Simulation summary

Compound	Space group	System	Theory	Result
HfGeSe4	I41/a	-1.2% uniaxial strain along [100]	r2SCAN	lowest optical-branch frequency at the BZ center (negative for an imaginary mode) 54.76 cm⁻¹
LaIrZn	P$\bar{6}$m2, #187	+2.4% [1$\bar{1}$00] uniaxial strain, lateral dimensions fixed	rev-vdW-DF2	lowest optical-branch frequency at the BZ center (negative for an imaginary mode) 62.47 cm⁻¹
ilmenite-type MnNiO$_{3}$	-	-3% (0001) biaxial strain, out-of-plane dimension fixed	PET-OMat-S (machine-learned potential)	lowest optical-branch frequency at the BZ center (negative for an imaginary mode) 200.7 cm⁻¹
β-PbO	-	-	optB86b-vdW	lowest optical-branch frequency at the BZ center (negative for an imaginary mode) 56.59 cm⁻¹
ordered In$_{0.2}$Ga$_{0.2}$Al$_{0.6}$P	Imm2, #44	under biaxial strain of -1% in the (001) plane	r2SCAN	lowest optical-branch frequency at the BZ center (negative for an imaginary mode) 67.39 cm⁻¹; mean electronic dielectric constant ε$_{∞}$ 8.109; zero-frequency electronic refractive index (directional average) 2.848
ordered ScTe$_{0.5}$S$_{0.5}$	R3m, #160	under biaxial strain of -1% in the (11$\bar{2}$0) plane	r2SCAN	lowest optical-branch frequency at the BZ center (negative for an imaginary mode) 144.3 cm⁻¹
CaIrSi$_{3}$	I4mm, #107	-	r2SCAN	lowest optical-branch frequency at the BZ center (negative for an imaginary mode) 143.5 cm⁻¹
MgCdHgZnS4	Pm	-	r2SCAN	lowest optical-branch frequency at the BZ center (negative for an imaginary mode) 31.99 cm⁻¹
ordered Ag$_{2}$ZnSi$_{0.5}$Ge$_{0.5}$Se$_{2}$Te$_{2}$	C2, #5	-	MACE-MPA-0 (machine-learned potential)	lowest optical-branch frequency at the BZ center (negative for an imaginary mode) 14.10 cm⁻¹
ZrS$_{2}$	R$\bar{3}$m, #166	-	r²SCAN+D3(BJ)	lowest optical-branch frequency at the BZ center (negative for an imaginary mode) 24.47 cm⁻¹
In2Ga2Al3N7	R3m	-	PET-OMat-S (machine-learned potential)	lowest optical-branch frequency at the BZ center (negative for an imaginary mode) 57.08 cm⁻¹; directionally averaged lattice thermal conductivity κ$_{L}$ at 300 K 60.62 W m-1 K-1; phonon thermal conductivity κ$_{ph}$ in the plane normal to c at 300 K 75.84 W m-1 K-1; κ$_{L}$ along the c axis at 300 K 30.18 W m-1 K-1; average lattice thermal conductivity of the isotopically pure crystal at 300 K 63.82 W m-1 K-1
CaScLi2Ga2	P-3m1	-	HISS	lowest optical-branch frequency at the BZ center (negative for an imaginary mode) 85.70 cm⁻¹
In2Al2As3Bi	Amm2	-	PET-OMAD-S (machine-learned potential)	lowest optical-branch frequency at the BZ center (negative for an imaginary mode) 26.66 cm⁻¹; directionally averaged lattice thermal conductivity κ$_{L}$ at 300 K 5.857 W m-1 K-1; average lattice thermal conductivity of the isotopically pure crystal at 300 K 5.860 W m-1 K-1
Ag$_{4}$IrCu	I422, #97	in the unit cell of Mg$_{4}$IrCu	PBEsol	lowest optical-branch frequency at the BZ center (negative for an imaginary mode) 32.38 cm⁻¹
TaWSe$_{3}$S	Pm, #6	under biaxial strain of +0.75% in the (001) plane	rVV10	lowest optical-branch frequency at the BZ center (negative for an imaginary mode) 62.16 cm⁻¹
half-Heusler YNiBi	F$\bar{4}$3m, #216	under biaxial strain of +1% in the (001) plane	PBEsol	lowest optical-branch frequency at the BZ center (negative for an imaginary mode) 145.6 cm⁻¹
LaNi2	Fd-3m	on the lattice of LaRh2	MACE-MPA-0 (machine-learned potential)	lowest optical-branch frequency at the BZ center (negative for an imaginary mode) 60.73 cm⁻¹
Ti$_{2}$NbAu	P4/mmm, #123	-	PET-MAD-S 1.6 (machine-learned potential)	lowest optical-branch frequency at the BZ center (negative for an imaginary mode) 112.4 cm⁻¹
YRh$_{2}$NiB	P4/mmm, #123	under uniaxial strain of -1% in the [100] direction	PBEsol	lowest optical-branch frequency at the BZ center (negative for an imaginary mode) 94.05 cm⁻¹
ordered ScOCl$_{0.5}$Br$_{0.5}$	P4mm, #99	-	PBEsol	lowest optical-branch frequency at the BZ center (negative for an imaginary mode) 41.91 cm⁻¹; mean electronic dielectric constant ε$_{∞}$ 4.540; zero-frequency electronic refractive index (directional average) 2.131; n$_{e}$ − n$_{o}$ -0.309
β-MoNi$_{4}$	-	under biaxial strain of -3% in the (001) plane	r2SCAN	lowest optical-branch frequency at the BZ center (negative for an imaginary mode) 210.1 cm⁻¹
MgAg$_{2}$SiS$_{4}$	I$\bar{4}$2m, #121	4 GPa	r2SCAN	lowest optical-branch frequency at the BZ center (negative for an imaginary mode) 42.00 cm⁻¹; mean electronic dielectric constant ε$_{∞}$ 5.394; zero-frequency electronic refractive index (directional average) 2.322; n$_{e}$ − n$_{o}$ 0.155
InGa3Sb3As	Pmm2	-	MACE-MPA-0 (machine-learned potential)	lowest optical-branch frequency at the BZ center (negative for an imaginary mode) 43.15 cm⁻¹
Co$_{4}$Pd	Immm, #71	-	PET-OMat-S (machine-learned potential)	lowest optical-branch frequency at the BZ center (negative for an imaginary mode) 100.3 cm⁻¹